Calculated properties

## Fm-3m Pd(110) on Cmcm Sr2Ta2O7(010)
r2SCAN+rVV10 with HSE06 band edges results
remark: this method failed a lab check: a barrier's change between two metals on one substrate
Schottky barrier Φ_n: 0.720 eV
Schottky barrier Φ_p: 3.64 eV

## P63/mmc Cd(0001) on Ia-3 Gd2O3(110)
r2SCAN+rVV10 with HSE06 band edges results
remark: this method failed a lab check: a barrier's change between two metals on one substrate; 4f levels left out
Schottky barrier Φ_n: 2.05 eV
Schottky barrier Φ_p: 3.35 eV

## monolayer MoSSe (Se side down) in contact with Y(0001)
r2SCAN+rVV10 with HSE06 band edges results
remark: this method failed a lab check: a barrier's change between two contacts, against spectra
Schottky barrier Φ_n: 0.655 eV
Schottky barrier Φ_p: 1.29 eV

## TiAl(001) on a BaHCl(001) substrate
r2SCAN+rVV10 with HSE06 band edges results
remark: this method failed a lab check: a barrier's change between two metals on one substrate
Schottky barrier Φ_n: 0.750 eV
Schottky barrier Φ_p: 3.68 eV

## Pm-3m LaPb3(111) on P21/c Ag2SiS3(10-1)
r2SCAN+rVV10 with HSE06 band edges results
remark: this method failed a lab check: a barrier's change between two metals on one substrate
Schottky barrier Φ_n: 0.22 eV
Schottky barrier Φ_p: 2.29 eV

## a-Ca0.6La0.4O1.2/Si heterojunction
r2SCAN with hybrid band edges results
remark: a learned potential made the glass; this method failed its lab check
barrier height for electrons going from Si to Ca0.6La0.4O1.2: 1.303 eV
barrier height for holes going from Si to Ca0.6La0.4O1.2: 2.262 eV

## NiGa on top of 3C-SiC(001)
r2SCAN with HSE06 band edges results
remark: this method failed its lab check
Schottky barrier Φ_n: 0.91 eV
Schottky barrier Φ_p: 1.31 eV

## Yb on top of 3C-SiC(110)
r2SCAN with HSE06 band edges results
remark: this method failed its lab check
Schottky barrier Φ_n: 0.67 eV
Schottky barrier Φ_p: 1.55 eV

## Fm-3m CoSi2(110) on C2/c BiVO4(010), fit 3
r2SCAN+rVV10 with HSE06 band edges results
remark: this method failed a lab check: a barrier's change between two metals on one substrate
Schottky barrier Φ_n: 0.330 eV
Schottky barrier Φ_p: 2.81 eV

## IrO2(100) on an AgInTe2(110) substrate
r2SCAN+rVV10 with HSE06 band edges results
remark: this method failed a lab check: a barrier's change between two metals on one substrate
Schottky barrier Φ_n: 0.85 eV
Schottky barrier Φ_p: -0.05 eV

## Zn(0001) on a La2Si2O7(001) substrate
r2SCAN+rVV10 with HSE06 band edges results
remark: this method failed a lab check: a barrier's change between two metals on one substrate
Schottky barrier Φ_n: 2.53 eV
Schottky barrier Φ_p: 4.42 eV

## monolayer α-In2Se3 (octahedral In down) in contact with Os(10-10)
r2SCAN+rVV10 with HSE06 band edges results
remark: the sheet didn't stay whole; this method failed a lab check: a barrier's change between two contacts, against spectra
Schottky barrier Φ_n: 0.115 eV
Schottky barrier Φ_p: 1.422 eV

## Pnma Ir2Si(100) on Pnma SnS(100)
r2SCAN+rVV10 with HSE06 band edges results
remark: this method failed a lab check: a barrier's change between two metals on one substrate
Schottky barrier Φ_n: 0.454 eV
Schottky barrier Φ_p: 0.774 eV

## Mo2C(101) on an InSiTe3(0001) substrate
r2SCAN+rVV10 with HSE06 band edges results
remark: this method failed a lab check: a barrier's change between two metals on one substrate
Schottky barrier Φ_n: 0.07 eV
Schottky barrier Φ_p: 0.80 eV

## Cu3Sn(001) on a SrBi2Ta2O9(110) substrate
r2SCAN+rVV10 with HSE06 band edges results
remark: this method failed a lab check: a barrier's change between two metals on one substrate
Schottky barrier Φ_n: 0.875 eV
Schottky barrier Φ_p: 2.86 eV

## BaSi on top of Si(111), with Sr segregated at the interface
r2SCAN with HSE06 band edges results
remark: this method failed its lab check
Schottky barrier Φ_n: 0.67 eV
Schottky barrier Φ_p: 0.45 eV

## VNi2 on top of CdS(000-1)
r2SCAN with HSE06 band edges results
remark: this method failed its lab check
Schottky barrier Φ_n: 0.52 eV
Schottky barrier Φ_p: 1.64 eV

## Ag(111) on an Ag3PS4(010) substrate
r2SCAN+rVV10 with HSE06 band edges results
remark: this method failed a lab check: a barrier's change between two metals on one substrate
Schottky barrier Φ_n: 1.11 eV
Schottky barrier Φ_p: 1.18 eV

## Ni4B3 on top of Ge(001)
r2SCAN with HSE06 band edges results
remark: this method failed its lab check
Schottky barrier Φ_n: 0.36 eV
Schottky barrier Φ_p: 0.29 eV

## YbHg(110) on a ScPtSb(110) substrate
r2SCAN+rVV10 with HSE06 band edges results
remark: this method failed a lab check: a barrier's change between two metals on one substrate
Schottky barrier Φ_n: 0.84 eV
Schottky barrier Φ_p: -0.06 eV

## P_Si substitutional impurity at the TiSi(010)∥Si(110) interface, incorporated dose: 1.59x10^14 at/cm2
HSE06 results
remark: an idealized interface; the same calculation in r2SCAN failed its lab check
Schottky barrier height for electrons: 0.40 eV
Schottky barrier height to p-type material, φ_Bp: 0.75 eV

## NiGe(001) on a Ba4Sb2O(001) substrate
r2SCAN+rVV10 with HSE06 band edges results
remark: this method failed a lab check: a barrier's change between two metals on one substrate
Schottky barrier Φ_n: 0.58 eV
Schottky barrier Φ_p: 0.38 eV

## Ni(110) on a Zn2SnO4(010) [spinel (110)] substrate
r2SCAN+rVV10 with HSE06 band edges results
remark: this method failed a lab check: a barrier's change between two metals on one substrate
Schottky barrier Φ_n: 0.66 eV
Schottky barrier Φ_p: 2.15 eV

## Ta on top of GaN(000-1)
r2SCAN with HSE06 band edges results
remark: this method failed its lab check
Schottky barrier Φ_n: 1.01 eV
Schottky barrier Φ_p: 2.15 eV

## Fm-3m ThGe(100) on Fm-3m MgS(100)
r2SCAN+rVV10 with HSE06 band edges results
remark: this method failed a lab check: a barrier's change between two metals on one substrate
Schottky barrier Φ_n: 1.22 eV
Schottky barrier Φ_p: 2.61 eV

## Mo3Ge on top of Si(111)
r2SCAN with HSE06 band edges results
Schottky barrier Φ_n: 0.354 eV
Schottky barrier Φ_p: 0.765 eV

## Co2Si(100) on an InGaN2(110) [wurtzite (10-10)] substrate
r2SCAN+rVV10 with HSE06 band edges results
remark: this method failed a lab check: a barrier's change between two metals on one substrate
Schottky barrier Φ_n: -0.0450 eV
Schottky barrier Φ_p: 1.64 eV

## Tc(10-11) on a Ga2Te5(101) substrate
r2SCAN+rVV10 with HSE06 band edges results
remark: this method failed a lab check: a barrier's change between two metals on one substrate
Schottky barrier Φ_n: 1.01 eV
Schottky barrier Φ_p: 0.484 eV

## Dy(10-10) on a CaHCl(001) substrate
r2SCAN+rVV10 with HSE06 band edges results
remark: this method failed a lab check: a barrier's change between two metals on one substrate; 4f levels left out
Schottky barrier Φ_n: 0.635 eV
Schottky barrier Φ_p: 4.29 eV

## P63/mmc Hf(0001) on Pnma GdScO3(110)
r2SCAN+rVV10 with HSE06 band edges results
remark: this method failed a lab check: a barrier's change between two metals on one substrate; 4f levels left out
Schottky barrier Φ_n: 1.97 eV
Schottky barrier Φ_p: 4.31 eV

## Rh(001) in contact with Ga2O3(100) (β-gallia structure)
r2SCAN+rVV10 with HSE06 band edges results
Schottky barrier Φ_n: 0.65 eV

## Pt(111) on a GaF3(0001) substrate
r2SCAN+rVV10 with HSE06 band edges results
remark: this method failed a lab check: a barrier's change between two metals on one substrate
Schottky barrier Φ_n: 3.02 eV
Schottky barrier Φ_p: 4.74 eV